Formula & Space group & Theory & Result \\
\hline
C10H23NOZn & P-1 & r2SCAN+rVV10 & 45 component of the elastic stiffness tensor in Voigt notation 1.5 GPa; 46 component of the elastic stiffness tensor in Voigt notation 0.6 GPa; 56 component of the elastic stiffness tensor in Voigt notation 1.4 GPa \\
CaAl$_2$As$_2$ & R$\bar{3}$m, No. 166 & DFT-r2SCAN & 11 component of the elastic stiffness tensor in Voigt notation 133 GPa; 12 component of the elastic stiffness tensor in Voigt notation 29.8 GPa; 13 component of the elastic stiffness tensor in Voigt notation 33.1 GPa; 33 component of the elastic stiffness tensor in Voigt notation 117 GPa; 44 component of the elastic stiffness tensor in Voigt notation 41.6 GPa; 14 component of the elastic stiffness tensor in Voigt notation 14.4 GPa \\